[PET-MAD-S 1.6 (machine-learned potential)] ZrSiO₄ (Cmmm, #65): unit cell volume (Z = 2) = 123.2 Å³, volume per atom = 10.27 Å³
[r²SCAN] K₄PdPtS₄ (Cm, #8): unit cell volume (Z = 2) = 497.9 Å³, volume per atom = 24.89 Å³
[optB86b-vdW] SrMgHfPt₂ (I4̄m2, #119): unit cell volume = 223.1 Å³, number of formula units Z = 2
[rev-vdW-DF2] Ta₂MoTe₃S₃ (Cm, #8): unit cell volume = 406.2 Å³, number of atoms in the cell = 18, volume per atom = 22.56 Å³
[PET-OMat-S (machine-learned potential)] TaNi2Si2 (I4/mmm): unit cell volume = 128.8 Å³, number of formula units Z = 2
[r²SCAN] Nd₂NiGeO₆ (P2₁/c, #14): unit cell volume = 230.2 Å³, number of formula units Z = 2
[HSE] AgGaSe2O8 (C2/m): unit cell volume (Z = 2) = 341.0 Å³
[GGA-PBEsol] Pb₆STe₅ (P3̄m1, #164): unit cell volume = 384.2 Å³, number of formula units Z = 1
[r²SCAN] RhIrSb (Pnma, #62): unit cell volume = 193.8 Å³, number of formula units Z = 4
[HSE] Nb₁₀GaGe (C2/m, #12): unit cell volume (Z = 2) = 415.3 Å³, volume per atom = 17.31 Å³
[r²SCAN] Sc5MnPt6 (Immm): unit cell volume (Z = 2) = 415.0 Å³
[GGA-PBEsol] AuIn₂Ag₂Sb (R3̄m, #166): unit cell volume (hexagonal axes) = 414.5 Å³, number of atoms in the cell = 18
[r²SCAN] Zr₄FeCo (I422, #97): unit cell volume (12 atoms) = 224.9 Å³
[r²SCAN+U] Li₄Fe₃Cr₃Sb₂O₁₆ (Cm, #8): unit cell volume = 576.2 Å³, number of atoms in the cell = 56
[GGA-PBE] CdHgSeTe (P3m1, #156): unit cell volume = 133.2 Å³, number of formula units Z = 1
[MACE-MPA-0 (machine-learned potential)] Au4In3Sb (P2/c): unit cell volume = 361.7 Å³, number of formula units Z = 2
[r²SCAN] MgPdCuSi (F-43m): unit cell volume (Z = 4) = 221.0 Å³
[r²SCAN] Ba₃CaZr₄O₁₂ (P4̄2m, #111): unit cell volume = 289.6 Å³, number of formula units Z = 1
[r²SCAN+U] orthorhombic GdVO₃: unit cell volume = 230.6 Å³, number of atoms in the cell = 20, volume per atom = 11.53 Å³
[GGA-PBEsol] PbGeC₂ (P3m1, #156): unit cell volume (Z = 1) = 59.36 Å³, volume per atom = 14.84 Å³
[GAM] V (Pm-3n): unit cell volume = 110.2 Å³, number of atoms in the cell = 8
[GGA-PBEsol] Ni₂Au (I4/mmm, #139): unit cell volume = 75.92 Å³, number of atoms in the cell = 6
[r²SCAN] ThAl₃ (P6₃/mmc, #194): unit cell volume = 169.8 Å³, number of atoms in the cell = 8
[r²SCAN] BaCaTh₁₀P₁₂ (P6₃/mmc, #194): unit cell volume = 1248 Å³, number of formula units Z = 2